First-principles data

According to PET-OMAD-S (machine-learned potential), PtZnZr4 [C2/m] has a cell volume of 234.3 Å³ and a number of formula units Z of 2.
At the r²SCAN level, GdMg3Tl2Y2Zn [Amm2] shows a unit cell volume of 442.6 Å³ and a number of atoms in the cell of 18.